formula; space group; system; theory; result
In7AlAs8; F-43m; Mg on Al's site; r2SCAN+rVV10 with HSE06 band edges; "(0/-) acceptor level above the valence band 0.04 eV; (0/-) acceptor level below the conduction band 0.66 eV"
AgPdTi2F11; C2/m; -; r2SCAN; E(VB) − E(VB−1) in the spin channel of the valence-band maximum 0.03 eV
triclinic Co(H3PO4)2(H2PO4)2; P-1; -; r2SCAN+U+rVV10; saturation magnetic polarisation Js 0.12 T
tetragonal Li2Sr3; P4_2/mnm; (101) surface plane, outermost layer Li, subsurface Sr; r2SCAN; direction-averaged surface stress (tensile positive) 0.0 N/m